Calculated properties

Calculations on ZnCu2Zr3 in Fd-3m, #227 with r2SCAN yield a conventional cell volume (Z = 16) of 1668 Å³.
Calculations on NiCoZn2Mg4F16 in P-1, #2 with SevenNet-0 (machine-learned potential) yield a conventional cell volume (24 atoms) of 279.9 Å³.
With rVV10, we obtain for Re2Sn2SeTe7 in P3m1, #156 a conventional cell volume of 347.4 Å³ and a number of atoms in the cell of 12.
With r2SCAN, we obtain for Tl2Pt3 in P63/mmc, #194 a conventional cell volume of 392.8 Å³ and a number of atoms in the cell of 20.
Calculations on rock-salt scandium nitride in Fm-3m, #225 with HSE06 yield a conventional cell volume of 90.48 Å³ and a number of formula units Z of 4.
With r2SCAN, we obtain for Mg2SiO4 (magnesium orthosilicate) in P-3m1, #164 a conventional cell volume of 145.2 Å³ and a number of formula units Z of 2.
With r2SCAN, we obtain for TiZr2C2 in C2/m, #12 a conventional cell volume of 291.2 Å³, a number of formula units Z of 4 and a volume per atom of 14.56 Å³.
Calculations on BaSrLa2Au4Sn4 in C2/m with HSE06 yield a conventional cell volume of 679.9 Å³, a number of formula units Z of 2 and a volume per atom of 28.33 Å³.
With PBEsol, we obtain for ordered Cd0.8Hg0.2Se in I4/mmm, #139 a conventional cell volume (20 atoms) of 450.3 Å³.
With r2SCAN, we obtain for Cu2SiSe3 in Cmc21 a conventional cell volume (Z = 4) of 496.6 Å³.
With PBEsol, we obtain for TiHfCN in R3m, #160 a conventional cell volume (hexagonal axes) of 128.9 Å³, a number of formula units Z of 3 and a volume per atom of 10.74 Å³.
With PET-OMat-S (machine-learned potential), we obtain for CaMg2Cd2 in I4/mmm a conventional cell volume of 261.2 Å³ and a number of formula units Z of 2.
Calculations on Ga3AsBi2 in Cmc21, #36 with r2SCAN yield a conventional cell volume of 687.3 Å³ and a number of atoms in the cell of 24.
With LDA, we obtain for Zn3CdMg2O6 in P3m1, #156 a conventional cell volume of 116.9 Å³, a number of formula units Z of 1 and a volume per atom of 9.739 Å³.
Calculations on gamma-bismuth tungstate with PBE+D3 yield a conventional cell volume of 499.7 Å³, a number of atoms in the cell of 36 and a volume per atom of 13.88 Å³.
With r²SCAN+rVV10, we obtain for RuFeF6 in P21/c, #14 a conventional cell volume of 189.8 Å³ and a number of formula units Z of 2.
Calculations on Li2SiS3 in Cmc21, #36 with r2SCAN yield a conventional cell volume of 469.4 Å³ and a number of formula units Z of 4.
Calculations on PdFeLa2O6 in R-3, #148 with PBEsol (remark: not the ground state) yield a conventional cell volume (hexagonal axes) of 361.0 Å³, a number of formula units Z of 3 and a volume per atom of 12.03 Å³.
Calculations on Mg3Mn2VO6 in C2/m with PBE+U yield a conventional cell volume (Z = 2) of 248.4 Å³.
Calculations on OsNiO4 in Cmmm, #65 with r2SCAN yield a conventional cell volume of 122.2 Å³ and a number of atoms in the cell of 12.
Calculations on ScNbN2 in P63/mmc with r²SCAN+rVV10 yield a conventional cell volume (8 atoms) of 85.92 Å³.
With r2SCAN, we obtain for LiSiSb in F-43m, #216 a conventional cell volume (12 atoms) of 233.8 Å³.
Calculations on Nb7BaO9 in P4/mmm, #123 with r2SCAN yield a conventional cell volume of 219.6 Å³, a number of atoms in the cell of 17 and a volume per atom of 12.92 Å³.
With r2SCAN, we obtain for EuAgIn in Imm2 a conventional cell volume (Z = 4) of 313.7 Å³.
With WC, we obtain for In3Cu2 in P-3m1, #164 a conventional cell volume of 95.55 Å³, a number of formula units Z of 1 and a volume per atom of 19.11 Å³.
With PBEsol, we obtain for cubic germanium monosulfide in Fm-3m, #225 a conventional cell volume (8 atoms) of 152.0 Å³.
Calculations on RbNbO3 in P4mm with r²SCAN+U yield a conventional cell volume (Z = 1) of 81.10 Å³.
Calculations on Cu3KRb2As2 in R-3m, #166 with HSE06 yield a conventional cell volume (hexagonal axes) of 654.7 Å³ and a number of atoms in the cell of 24.
Calculations on W2ZrHfGe2 in I4mm, #107 with PET-OMAD-S (machine-learned potential) yield a conventional cell volume (12 atoms) of 207.6 Å³.
With r2SCAN, we obtain for ReV in Pm-3m, #221 a conventional cell volume of 27.62 Å³ and a number of atoms in the cell of 2.
Calculations on ε-titanium hydride in I4/mmm, #139 with r2SCAN yield a conventional cell volume (Z = 2) of 42.68 Å³ and a volume per atom of 7.113 Å³.
With MACE-MPA-0 (machine-learned potential), we obtain for HgPt2S3 in P-3m1, #164 a conventional cell volume (12 atoms) of 244.2 Å³ and a volume per atom of 20.35 Å³.